Ba3Pd4Ge4 (space group Immm) was studied in r2SCAN, where its imaginary dielectric function ε_2 (interband only) at 3 eV equals 7.2 and its imaginary dielectric function ε_2 (interband only) at 5 eV equals 5.9. Within r2SCAN, Sc5Rh2 (space group C2/c) is found to have an imaginary dielectric function ε_2 (interband only) at 0.5 eV of 82, an imaginary dielectric function ε_2 (interband only) at 0.75 eV of 41, an imaginary dielectric function ε_2 (interband only) at 1 eV of 24, an imaginary dielectric function ε_2 (interband only) at 1.25 eV of 24, an imaginary dielectric function ε_2 (interband only) at 1.5 eV of 23 and an imaginary dielectric function ε_2 (interband only) at 2 eV of 17. Ni₄Y₂GeSb₃ (space group P-4m2) was studied in r2SCAN, where its imaginary dielectric function ε_2 (interband only) at 0.5 eV equals 43, its imaginary dielectric function ε_2 (interband only) at 0.75 eV equals 33, its imaginary dielectric function ε_2 (interband only) at 1 eV equals 26, its imaginary dielectric function ε_2 (interband only) at 1.25 eV equals 19, its imaginary dielectric function ε_2 (interband only) at 1.5 eV equals 15 and its imaginary dielectric function ε_2 (interband only) at 2 eV equals 17. Within r2SCAN, SnAgHo (space group P6₃mc) is found to have an imaginary dielectric function ε_2 (interband only) at 0.5 eV of 3.8, an imaginary dielectric function ε_2 (interband only) at 0.75 eV of 4.1, an imaginary dielectric function ε_2 (interband only) at 1 eV of 20, an imaginary dielectric function ε_2 (interband only) at 1.25 eV of 15, an imaginary dielectric function ε_2 (interband only) at 1.5 eV of 14 and an imaginary dielectric function ε_2 (interband only) at 2 eV of 33. Within r2SCAN, Sn₂Mg₂Sr (space group P4/nmm) is found to have an imaginary dielectric function ε_2 (interband only) at 0.5 eV of 16, an imaginary dielectric function ε_2 (interband only) at 0.75 eV of 7.7, an imaginary dielectric function ε_2 (interband only) at 1 eV of 6.4, an imaginary dielectric function ε_2 (interband only) at 1.25 eV of 6.3, an imaginary dielectric function ε_2 (interband only) at 1.5 eV of 13 and an imaginary dielectric function ε_2 (interband only) at 2 eV of 19. Sn₂IrMg₈ (space group Immm) was studied in r2SCAN, where its imaginary dielectric function ε_2 (interband only) at 3 eV equals 18 and its imaginary dielectric function ε_2 (interband only) at 5 eV equals 3.7. Ca3MgAg (space group P21/m) was studied in r2SCAN, where its imaginary dielectric function ε_2 (interband only) at 0.5 eV equals 81, its imaginary dielectric function ε_2 (interband only) at 0.75 eV equals 51, its imaginary dielectric function ε_2 (interband only) at 1 eV equals 29, its imaginary dielectric function ε_2 (interband only) at 1.25 eV equals 16, its imaginary dielectric function ε_2 (interband only) at 1.5 eV equals 10 and its imaginary dielectric function ε_2 (interband only) at 2 eV equals 5.1. Cs2Rb4Au2O (space group I4/mmm) was studied in r2SCAN, where its imaginary dielectric function ε_2 (interband only) at 0.5 eV equals 10, its imaginary dielectric function ε_2 (interband only) at 0.75 eV equals 11, its imaginary dielectric function ε_2 (interband only) at 1 eV equals 4.4, its imaginary dielectric function ε_2 (interband only) at 1.25 eV equals 3.1, its imaginary dielectric function ε_2 (interband only) at 1.5 eV equals 1.7 and its imaginary dielectric function ε_2 (interband only) at 2 eV equals 0.14.